r²SCAN predicts that the Li-Al compound LiAl3 in No. 139 has a unit cell volume of 127.8 Å³ and a number of atoms in the cell of 8.
LDA predicts that Ti6TlPbN in P3m1 has a conventional cell volume of 140.2 Å³ and a number of formula units Z of 1.
rev-vdW-DF2 predicts that AuAsS in P21/m has a unit-cell volume (6 atoms) of 136.9 Å³.
PET-OMat-S (machine-learned potential) gives sodium hydride in No. 160 a conventional cell volume (hexagonal axes, 12 atoms) of 171.8 Å³.
PET-MAD-S 1.6 (machine-learned potential) predicts that the Cu-Ga-Al compound Cu8GaAl2 in No. 2 has a unit cell volume of 134.4 Å³ and a number of formula units Z of 1.
r²SCAN predicts that LaCu2P2 in I4/mmm has a unit cell volume (Z = 2) of 170.6 Å³.
MACE-MPA-0 (machine-learned potential) gives MgP2 (magnesium phosphide) in No. 33 a unit cell volume (12 atoms) of 275.3 Å³.
MACE-MPA-0 (machine-learned potential) gives MgBi2O6 (magnesium bismuth oxide) in No. 136 a cell volume V (Z = 2) of 240.6 Å³.
MACE-MPA-0 (machine-learned potential) gives the Zr-Ti-V-Pd compound ZrTiV2Pd12 in No. 139 a unit-cell volume of 492.5 Å³ and a number of formula units Z of 2.
vdW-DF gives LuHBrI in No. 186 a volume of the conventional unit cell of 204.1 Å³ and a number of formula units Z of 2.
r2SCAN0 gives Cs2AgVS4 (cesium silver vanadium sulfide) in No. 70 a volume of the unit cell of 2027 Å³, a number of formula units Z of 8 and a volume per atom of 31.67 Å³.
HSE06+D3 predicts that Li2H6PtO6 in No. 147 has a conventional cell volume of 109.1 Å³ and a number of atoms in the cell of 15.
r2SCAN+rVV10 gives lead metaniobate in No. 12 a unit cell volume of 263.8 Å³ and a number of formula units Z of 2.
GGA-PBEsol gives SrSnSb2O8 in No. 12 a conventional cell volume of 357.7 Å³, a number of formula units Z of 2 and a volume per atom of 14.90 Å³.
r2SCAN+U predicts that FeIn3Ti2O10 in P21 has a unit-cell volume of 365.8 Å³, a number of atoms in the cell of 32 and a volume per atom of 11.43 Å³.
MACE-MPA-0 (machine-learned potential) gives Ge3P4 in No. 215 a unit cell volume of 145.8 Å³ and a number of atoms in the cell of 7.